Simulation summary

| crystal | symmetry | theory | remark | result |
|---|---|---|---|---|
| LiRh2O4 | Fd-3m | r2SCAN meta-GGA | - | unit cell volume 609.8 Å³; number of formula units Z 8 |
| ZnCd$_3$Hg$_2$O$_6$ | Cm | BEEF-vdW | - | unit cell volume (Z = 2) 370.0 Å³; volume per atom 15.42 Å³ |
| SrCa$_{15}$YCu$_{31}$O$_{64}$ | P1 | r²SCAN+U | - | unit cell volume 1242 Å³; number of formula units Z 1 |
| Ag$_3$InAl$_2$Se$_6$ | I$\bar{4}$ | DFT (PBEsol) | - | unit cell volume (Z = 4) 1206 Å³ |
| W-Mo-Cu-Ir compound WMoCu5Ir | Amm2 | r2SCAN meta-GGA | - | unit cell volume (Z = 2) 209.4 Å³ |
| CuAg$_3$Cl$_4$ | P$\bar{4}$3m | PET-OMat-S (machine-learned potential) | - | unit cell volume (8 atoms) 203.1 Å³ |
| Rb$_2$Be$_8$As$_5$P | P2/m | r2SCAN meta-GGA | - | unit cell volume (16 atoms) 282.8 Å³ |
| fluorite-type PtSn$_2$ | - | r²SCAN-L | - | unit cell volume (12 atoms) 279.2 Å³ |
| WCoPt$_2$ | Cmcm | EAM (force field) | - | unit cell volume 234.3 Å³; number of atoms in the cell 16 |
| potassium bismuthate | P6$_3$22 | HSE06 hybrid DFT | - | unit cell volume (20 atoms) 343.2 Å³ |
| GeBiSbTe4 | R-3m | DFT-LDA | - | unit cell volume (hexagonal axes, 42 atoms) 1276 Å³ |
| SrCu$_2$Al$_3$ | P6/mmm | DFT-LDA | - | unit cell volume 101.8 Å³; number of atoms in the cell 6; volume per atom 16.97 Å³ |
| V$_3$MoN$_4$ | P$\bar{6}$m2 | HSE06 hybrid DFT | - | unit cell volume 69.46 Å³; number of formula units Z 1; volume per atom 8.683 Å³ |
| chalcopyrite cadmium silicon arsenide | I$\bar{4}$2d | SCAN | - | unit cell volume (Z = 4) 380.7 Å³ |
| BiCuRuO5 | C2/c | r2SCAN meta-GGA | - | unit cell volume 418.2 Å³; number of formula units Z 4 |
| Mg$_2$SeTe | P4/mmm | r2SCAN meta-GGA | - | unit cell volume 93.84 Å³; number of formula units Z 1 |
| AuSn2In | P4/mmm | PET-OMAD-S (machine-learned potential) | - | unit cell volume 93.58 Å³; number of formula units Z 1 |
| Ba8As4SeS | F-43m | HSE06 hybrid DFT | - | unit cell volume (56 atoms) 2508 Å³ |
| Cs$_3$P$_2$Br$_9$ | P$\bar{3}$m1 | r2SCAN meta-GGA | - | unit cell volume (Z = 1) 480.5 Å³ |
| rock salt silver fluoride | - | AM05 | - | unit cell volume (8 atoms) 118.7 Å³ |
| AcSBr | R-3m | r2SCAN meta-GGA | - | unit cell volume (hexagonal axes) 581.2 Å³; number of formula units Z 6; volume per atom 32.29 Å³ |
| SrMoSe$_4$ | I4$_1$/a | PET-OMat-S (machine-learned potential) | - | unit cell volume 725.8 Å³; number of formula units Z 4; volume per atom 30.24 Å³ |
| CsYHgSe$_3$ | Cmcm | DFT (PBEsol) | - | unit cell volume 729.8 Å³; number of atoms in the cell 24; volume per atom 30.41 Å³ |
| Zn$_2$Sn$_2$Se$_3$Te | Cm | HSE06 hybrid DFT | doubtful: it relaxed to a cell whose proportions differ from the given one's by over 8% | unit cell volume 484.1 Å³; number of formula units Z 2 |
| CaGaSb$_2$ | C2/m | r2SCAN meta-GGA | - | unit cell volume 456.2 Å³; number of atoms in the cell 16 |
| CaPdTe | I41md | PET-OMAD-S (machine-learned potential) | - | unit cell volume (12 atoms) 294.5 Å³ |
| NaPd$_3$Si$_2$ | Imma | r2SCAN meta-GGA | - | unit cell volume (Z = 4) 394.3 Å³ |
| CaMoO3 | I4/mcm | vdW-DF2 | - | unit cell volume 253.8 Å³; number of formula units Z 4 |
| vacancy-ordered double perovskite cesium hexachlorostannate | Fm$\bar{3}$m | r2SCAN meta-GGA | - | unit cell volume 1152 Å³; number of formula units Z 4; volume per atom 32.00 Å³ |
| In$_5$AtBr$_4$ | C2/m | r²SCAN+rVV10 | - | unit cell volume 675.8 Å³; number of formula units Z 2; volume per atom 33.79 Å³ |
| Ti$_2$Cr$_2$C$_3$ | C2/m | r2SCAN meta-GGA | - | unit cell volume 147.0 Å³; number of atoms in the cell 14; volume per atom 10.50 Å³ |
| B2 ruthenium aluminide | - | DFT (PBEsol) | - | unit cell volume 26.35 Å³; number of formula units Z 1 |